First-principles data

DFT-r2SCAN run on Hf₃V₈Al (R3m, no. 160) finished: 5d orbital population per Hf atom (occupied states) = 3.1, occupied Hf 5d band centre relative to EF = -1.44 eV, 3d orbital population per V atom (occupied states) = 4.0, occupied V 3d band centre relative to EF = -1.25 eV, 3p orbital population per Al atom (occupied states) = 2.7, occupied Al 3p band centre relative to EF = -2.61 eV
r2SCAN+rVV10 run on Ru4H3BC12O12 (Cm) finished: 4d orbital population per Ru atom (occupied states) = 7.1, centre of gravity of the occupied Ru 4d states with respect to the top of the valence band = -2.66 eV, 1s orbital population per H atom (occupied states) = 1.0, centre of gravity of the occupied H 1s states with respect to the top of the valence band = -4.26 eV, 2p orbital population per B atom (occupied states) = 2.6, centre of gravity of the occupied B 2p states with respect to the top of the valence band = -3.43 eV
r2SCAN+rVV10 run on MgCdSeS (R3m, no. 160) finished: 4d orbital population per Cd atom (occupied states) = 10, centre of gravity of the occupied Cd 4d states with respect to the top of the valence band = -7.78 eV, 4p orbital population per Se atom (occupied states) = 5.3, centre of gravity of the occupied Se 4p states with respect to the top of the valence band = -1.93 eV, 3p orbital population per S atom (occupied states) = 5.4, centre of gravity of the occupied S 3p states with respect to the top of the valence band = -2.48 eV
DFT-r2SCAN run on Ba₂Pd₂Ga₃ (C2/m, no. 12) finished: 4p orbital population per Ga atom (occupied states) = 2.4, occupied Ga 4p band centre relative to EF = -2.57 eV
DFT-r2SCAN run on Zr4Rh7Ge6 (Im-3m) finished: 4d orbital population per Zr atom (occupied states) = 2.9, occupied Zr 4d band centre relative to EF = -3.14 eV, 4d orbital population per Rh atom (occupied states) = 8.3, occupied Rh 4d band centre relative to EF = -3.37 eV, 4s orbital population per Ge atom (occupied states) = 1.3, occupied Ge 4s band centre relative to EF = -9.78 eV
r2SCAN+rVV10 run on K₂PrCl₅ (Pnma, no. 62) finished: 3p orbital population per K atom (occupied states) = 6.0, centre of gravity of the occupied K 3p states with respect to the top of the valence band = -10.96 eV, 5d orbital population per Pr atom (occupied states) = 1.6, 3p orbital population per Cl atom (occupied states) = 5.6, centre of gravity of the occupied Cl 3p states with respect to the top of the valence band = -1.07 eV
DFT-r2SCAN run on Ac₂Pa₂O₇ (Fd3̄m, no. 227) finished: 5f orbital population per Pa atom (occupied states) = 1.6, centre of gravity of the occupied Pa 5f states with respect to the top of the valence band = -3.40 eV, 2p orbital population per O atom (occupied states) = 4.6, centre of gravity of the occupied O 2p states with respect to the top of the valence band = -5.44 eV
DFT-r2SCAN run on Ba₂Sn₂Ge (C2/m, no. 12) finished: 4s orbital population per Ge atom (occupied states) = 1.6, occupied Ge 4s band centre relative to EF = -8.47 eV, 4p orbital population per Ge atom (occupied states) = 3.1, occupied Ge 4p band centre relative to EF = -3.06 eV
DFT-r2SCAN run on Sr₂YPaN₄ (P2/m, no. 10) finished: 2p orbital population per N atom (occupied states) = 4.2, centre of gravity of the occupied N 2p states with respect to the top of the valence band = -1.54 eV
DFT-r2SCAN run on Y₂FeIr₄Ge₃ (P4̄m2, no. 115) finished: 4s orbital population per Ge atom (occupied states) = 1.4, occupied Ge 4s band centre relative to EF = -9.85 eV, 4p orbital population per Ge atom (occupied states) = 2.9, occupied Ge 4p band centre relative to EF = -4.30 eV
r2SCAN+U run on TlBa2LaCu2O7 (Pmm2) finished: 6s orbital population per Tl atom (occupied states) = 1.0, centre of gravity of the occupied Tl 6s states with respect to the top of the valence band = -5.04 eV, 6p orbital population per Tl atom (occupied states) = 0.8, centre of gravity of the occupied Tl 6p states with respect to the top of the valence band = -2.18 eV, 5p orbital population per Ba atom (occupied states) = 5.9, centre of gravity of the occupied Ba 5p states with respect to the top of the valence band = -10.54 eV
DFT-r2SCAN run on BaMg₂Pd₃ (P6/mmm, no. 191) finished: 5p orbital population per Ba atom (occupied states) = 6.0, occupied Ba 5p band centre relative to EF = -13.87 eV, 4d orbital population per Pd atom (occupied states) = 9.6, occupied Pd 4d band centre relative to EF = -2.91 eV
r2SCAN+U run on K4TlPu3O12 (I4/m) finished: 6d orbital population per Pu atom (occupied states) = 1.6, centre of gravity of the occupied Pu 6d states with respect to the top of the valence band = -3.73 eV, 5f orbital population per Pu atom (occupied states) = 4.8, centre of gravity of the occupied Pu 5f states with respect to the top of the valence band = -2.33 eV, 2p orbital population per O atom (occupied states) = 4.5, centre of gravity of the occupied O 2p states with respect to the top of the valence band = -2.75 eV
DFT-r2SCAN run on TaNbMo₂ (Fm3̄m, no. 225) finished: 5d orbital population per Ta atom (occupied states) = 3.9, occupied Ta 5d band centre relative to EF = -2.04 eV, 4d orbital population per Nb atom (occupied states) = 4.2, occupied Nb 4d band centre relative to EF = -2.09 eV, 4d orbital population per Mo atom (occupied states) = 5.3, occupied Mo 4d band centre relative to EF = -1.98 eV
r2SCAN+rVV10 run on C₁₂H₁₆Br₂CuN₄O₂ (P1̄, no. 2) finished: 2p orbital population per C atom (occupied states) = 2.6, centre of gravity of the occupied C 2p states with respect to the top of the valence band = -5.60 eV, 2p orbital population per O atom (occupied states) = 4.2, centre of gravity of the occupied O 2p states with respect to the top of the valence band = -5.12 eV, 4p orbital population per Br atom (occupied states) = 5.6, centre of gravity of the occupied Br 4p states with respect to the top of the valence band = -1.46 eV
DFT-r2SCAN run on BaRhPtGe₂ (I4̄m2, no. 119) finished: 4s orbital population per Ge atom (occupied states) = 1.6, occupied Ge 4s band centre relative to EF = -8.98 eV, 4p orbital population per Ge atom (occupied states) = 3.1, occupied Ge 4p band centre relative to EF = -3.49 eV
DFT-r2SCAN run on Sc₈RuZn₂ (C2/m, no. 12) finished: 3d orbital population per Sc atom (occupied states) = 1.9, occupied Sc 3d band centre relative to EF = -1.42 eV, 4d orbital population per Ru atom (occupied states) = 7.5, occupied Ru 4d band centre relative to EF = -2.42 eV, 3d orbital population per Zn atom (occupied states) = 9.9, occupied Zn 3d band centre relative to EF = -7.36 eV
r2SCAN+U run on Sr₂NiPaO₆ (C2/m, no. 12) finished: 3d orbital population per Ni atom (occupied states) = 8.0, centre of gravity of the occupied Ni 3d states with respect to the top of the valence band = -3.65 eV, 6d orbital population per Pa atom (occupied states) = 1.7, centre of gravity of the occupied Pa 6d states with respect to the top of the valence band = -3.63 eV, 5f orbital population per Pa atom (occupied states) = 1.6, centre of gravity of the occupied Pa 5f states with respect to the top of the valence band = -2.40 eV
DFT-r2SCAN run on ScMg₃Au₁₂ (P4/mmm, no. 123) finished: 3d orbital population per Sc atom (occupied states) = 1.9, occupied Sc 3d band centre relative to EF = -3.30 eV, 5d orbital population per Au atom (occupied states) = 9.7, occupied Au 5d band centre relative to EF = -4.86 eV
DFT-r2SCAN run on melilite-type Na₂LiBe₂F₇ finished: 2p orbital population per F atom (occupied states) = 5.7, centre of gravity of the occupied F 2p states with respect to the top of the valence band = -1.39 eV
r2SCAN+rVV10 run on C₈H₂₀N₂₂O₆ (P1̄, no. 2) finished: 2p orbital population per C atom (occupied states) = 2.3, centre of gravity of the occupied C 2p states with respect to the top of the valence band = -6.18 eV, 1s orbital population per H atom (occupied states) = 0.5, centre of gravity of the occupied H 1s states with respect to the top of the valence band = -6.98 eV, 2p orbital population per O atom (occupied states) = 4.7, centre of gravity of the occupied O 2p states with respect to the top of the valence band = -3.73 eV
DFT-r2SCAN run on HfPtCuAl (F-43m) finished: 5d orbital population per Hf atom (occupied states) = 3.2, occupied Hf 5d band centre relative to EF = -3.14 eV, 5d orbital population per Pt atom (occupied states) = 8.9, occupied Pt 5d band centre relative to EF = -4.32 eV, 3d orbital population per Cu atom (occupied states) = 9.7, occupied Cu 3d band centre relative to EF = -3.37 eV
DFT-r2SCAN run on Pd8BBi2 (C2/m) finished: 4d orbital population per Pd atom (occupied states) = 9.3, occupied Pd 4d band centre relative to EF = -2.78 eV, 2p orbital population per B atom (occupied states) = 2.3, occupied B 2p band centre relative to EF = -4.92 eV, 6s orbital population per Bi atom (occupied states) = 1.7, occupied Bi 6s band centre relative to EF = -11.21 eV
r2SCAN+rVV10 run on C4H9Cl3Sn (P21/m) finished: 5s orbital population per Sn atom (occupied states) = 1.2, centre of gravity of the occupied Sn 5s states with respect to the top of the valence band = -6.42 eV, 5p orbital population per Sn atom (occupied states) = 1.6, 2p orbital population per C atom (occupied states) = 3.3, 1s orbital population per H atom (occupied states) = 0.8, centre of gravity of the occupied H 1s states with respect to the top of the valence band = -4.68 eV
DFT-r2SCAN run on Zr₂Pt₂InSb (I4̄2d, no. 122) finished: 4d orbital population per Zr atom (occupied states) = 3.0, centre of gravity of the occupied Zr 4d states with respect to the top of the valence band = -2.20 eV, 5d orbital population per Pt atom (occupied states) = 8.9, centre of gravity of the occupied Pt 5d states with respect to the top of the valence band = -3.83 eV, 5s orbital population per In atom (occupied states) = 1.2, centre of gravity of the occupied In 5s states with respect to the top of the valence band = -5.75 eV
DFT-r2SCAN run on Sc₃Pd₄Ge₂Si₂ (Immm, no. 71) finished: 4p orbital population per Ge atom (occupied states) = 3.2, occupied Ge 4p band centre relative to EF = -2.97 eV, 3p orbital population per Si atom (occupied states) = 3.0, occupied Si 3p band centre relative to EF = -3.79 eV
DFT-r2SCAN run on VFe₃As₄ (Pm, no. 6) finished: 4p orbital population per As atom (occupied states) = 3.7, occupied As 4p band centre relative to EF = -4.20 eV
r2SCAN+rVV10 run on C8H3F2MnO5 (P21/c) finished: 2p orbital population per O atom (occupied states) = 4.4, centre of gravity of the occupied O 2p states with respect to the top of the valence band = -6.03 eV, 2p orbital population per F atom (occupied states) = 5.4, centre of gravity of the occupied F 2p states with respect to the top of the valence band = -5.15 eV
DFT-r2SCAN run on La₄Mg₃Zn (P4/mmm, no. 123) finished: 5d orbital population per La atom (occupied states) = 2.7, occupied La 5d band centre relative to EF = -1.16 eV, 4f orbital population per La atom (occupied states) = 0.1, occupied La 4f band centre relative to EF = -0.69 eV, 3d orbital population per Zn atom (occupied states) = 9.9, occupied Zn 3d band centre relative to EF = -7.10 eV
DFT-r2SCAN run on LiTb₂CuO₂Se₂ (P4̄m2, no. 115) finished: 4p orbital population per Se atom (occupied states) = 5.0, centre of gravity of the occupied Se 4p states with respect to the top of the valence band = -3.00 eV
r2SCAN+rVV10 run on La4AgTe3 (P2/c) finished: 5s orbital population per Te atom (occupied states) = 1.6, occupied Te 5s band centre relative to EF = -12.04 eV, 5p orbital population per Te atom (occupied states) = 4.3, occupied Te 5p band centre relative to EF = -3.80 eV
DFT-r2SCAN run on Fe₂CoP (I4̄, no. 82) finished: 3d orbital population per Fe atom (occupied states) = 6.8, occupied Fe 3d band centre relative to EF = -2.95 eV, 3d orbital population per Co atom (occupied states) = 7.9, occupied Co 3d band centre relative to EF = -2.58 eV, 3p orbital population per P atom (occupied states) = 3.9, occupied P 3p band centre relative to EF = -6.01 eV